First-principles data

Ag3FO4Se (P-43m, #215) | r2SCAN | density 6.08 g/cm³ | energy above competing phases 18 meV/atom | cohesive energy 3.26 eV/atom
CeGaNi4 (Cmmm, #65) | r2SCAN | density 8.81 g/cm³ | energy above competing phases -21 meV/atom | cohesive energy 4.68 eV/atom | states at Fermi level 0.90 per eV per atom
As2BaS6Si (P2_1, #4), spin-restricted | r2SCAN | density 3.02 g/cm³ | cohesive energy 3.82 eV/atom
amorphous Sn71Ga21In8 oxide | r²SCAN+rVV10 (remark: a learned potential made the glass) | density 6.414 g/cm³ | Young's modulus 129.582 GPa | mean coordination of the cations 5.678 | mean bond length 2.049 Å | formation energy -1.793 eV/atom
Cs2SiF6 (Fm-3m) | r2SCAN | density 3.863 g/cm³ | mean distance to the nearest neighbour 2.030 Å | lattice constant a 8.885 Å | mean distance from the Si site to its 6 nearest neighbours 1.700 Å [lab value: a = 8.87 Å (K2PtCl6 type)]
C12Ge5Mo10Ta5Zn (P31m, #157) | r2SCAN | density 9.84 g/cm³ | energy above competing phases 95 meV/atom | cohesive energy 6.53 eV/atom | states at Fermi level 0.29 per eV per atom
Ta3BeB3 (Cmcm) | r2SCAN | density 12.80 g/cm³ | energy above competing phases 66 meV/atom | cohesive energy 7.36 eV/atom | states at Fermi level 0.12 per eV per atom
Ge18Se49Te22S11 glass | r²SCAN+rVV10 (remark: a learned potential made the glass) | density 4.404 g/cm³ | Young's modulus 14.807 GPa | mean coordination 2.387 | mean bond length 2.429 Å | formation energy -0.081 eV/atom
CaSb32Sm16Zn7 (I-42m, #121) | r²SCAN+rVV10 | density 7.39 g/cm³ | energy above competing phases 45 meV/atom | states at Fermi level 0.38 per eV per atom
zinc thioaluminate (ZnAl2S4) (Fd-3m, #227) | r2SCAN | density 3.27 g/cm³ | energy above competing phases -27 meV/atom | cohesive energy 4.13 eV/atom [lab value: density = 3.25 g/cm³ (spinel, experimental density)]
59.6SiO2–34CaO–6.4Al2O3 glass (mol%) | r²SCAN+rVV10 (remark: a learned potential made the glass) | density 2.66 g/cm³
CInV2 (P6_3/mmc, #194) | r2SCAN | density 7.17 g/cm³ | energy above competing phases -4 meV/atom | cohesive energy 5.28 eV/atom | states at Fermi level 0.60 per eV per atom
Si13Ga12Sb7Se68 glass | a learned potential | density 4.081 g/cm³ | number density 33.104 atoms/nm³
Bi4Cu2Sn2Sr (P1, #1) | r2SCAN | density 7.95 g/cm³ | energy above competing phases 35 meV/atom | cohesive energy 3.00 eV/atom | states at Fermi level 0.19 per eV per atom
Mo3Sc (Fm-3m, #225) | r2SCAN | density 8.42 g/cm³ | energy above competing phases 157 meV/atom | cohesive energy 5.07 eV/atom | states at Fermi level 0.94 per eV per atom
amorphous Si59La27Al14 oxynitride with 18% N | r²SCAN+rVV10 (remark: a learned potential made the glass) | density 3.904 g/cm³ | Young's modulus 91.130 GPa | mean coordination of the cations 4.866 | mean bond length 2.024 Å | formation energy -2.878 eV/atom
GeHfNi (F-43m, #216) | r²SCAN+rVV10 | density 10.59 g/cm³ | energy above competing phases -94 meV/atom | cohesive energy 6.06 eV/atom
As2RbRe3 (C2/m, #12) | r2SCAN | density 10.39 g/cm³ | cohesive energy 5.08 eV/atom | states at Fermi level 0.32 per eV per atom
beta-aluminum titanate (Cmcm, #63) | r2SCAN | density 3.72 g/cm³ | energy above competing phases 23 meV/atom | cohesive energy 6.55 eV/atom [lab value: density = 3.67 g/cm³ (orthorhombic, 298 K)]
BDy3O9W (P6_3, #173) | r2SCAN | density 8.30 g/cm³ | energy above competing phases 2 meV/atom
Ga4MgSr (P6/mmm, #191) | r2SCAN | density 5.09 g/cm³ | energy above competing phases 58 meV/atom | cohesive energy 2.84 eV/atom | states at Fermi level 0.47 per eV per atom
Au2Sc (I4/mmm, #139) | r2SCAN | density 13.27 g/cm³ | energy above competing phases -94 meV/atom | cohesive energy 4.50 eV/atom | states at Fermi level 0.34 per eV per atom
ZrCo4Al (F-43m), no spin | r2SCAN | density 7.90 g/cm³ | cohesive energy 4.84 eV/atom | states at Fermi level 1.075 per eV per atom
nickel ultraphosphate (NiP4O11) (P2_1/c, #14) | r²SCAN+U+rVV10 | density 2.96 g/cm³ | energy above competing phases 1 meV/atom
amorphous Ta44Si31Hf25 oxide | r²SCAN+rVV10 (remark: a learned potential made the glass) | density 6.26 g/cm³
N4Sc3Zr2 (R-3m, #166) | r2SCAN | density 5.23 g/cm³ | energy above competing phases 60 meV/atom | cohesive energy 6.59 eV/atom | states at Fermi level 0.32 per eV per atom
AgAs2CuNa3Tl (P1, #1) | r2SCAN | density 5.42 g/cm³ | energy above competing phases 44 meV/atom | cohesive energy 2.56 eV/atom | states at Fermi level 0.02 per eV per atom
SmRu2Si2 (I4/mmm) | r2SCAN | density 8.01 g/cm³ | energy above competing phases -174 meV/atom | states at Fermi level 0.42 per eV per atom
KLiNb2O4 (P-3m1, #164) | r2SCAN | density 5.56 g/cm³ | energy above competing phases 20 meV/atom | cohesive energy 5.79 eV/atom
Bi2IrSe5 (C2/m, #12) | r²SCAN+rVV10 | density 8.05 g/cm³ | energy above competing phases 149 meV/atom | cohesive energy 3.56 eV/atom | states at Fermi level 0.37 per eV per atom
F5GaLi2 (P4/mmm, #123) | r2SCAN | density 2.748 g/cm³ | mean distance to the nearest neighbour 2.055 Å | lattice constant a 5.404 Å | lattice constant c 3.696 Å | mean distance from the Li site to its 10 nearest neighbours 2.667 Å
glassy Fe56B26Cr18 | r2SCAN (remark: a learned potential made the glass) | density 7.016 g/cm³ | mean coordination 12.085 | mean bond length 2.447 Å | formation energy 0.069 eV/atom